Calculated properties

compound, space group, case, theory, "magnetic ions' share of the states at the poorer edge of the gap by DMFT, taken as 0 if there is no gap or a wide band sets it [%]"
Z-phase TaCrN, -, "double counting: following, kelvin: 600", PBEsol+DMFT at 600 K, 0.0
MnNbBr6, P312, "u: 4.5, double counting: following, kelvin: 600", PBEsol+DMFT at 600 K with U = 4.5 eV, 0.0
Ni6Mn8Si3, Pm-3m, "double counting: fixed, kelvin: 600", PBEsol+DMFT at 600 K with a fixed double counting, 0.0
NaTi2Se3, P-3m1, "j: 0.28, double counting: fixed, kelvin: 600", PBEsol+DMFT at 600 K with J = 0.28 eV and a fixed double counting, 0.0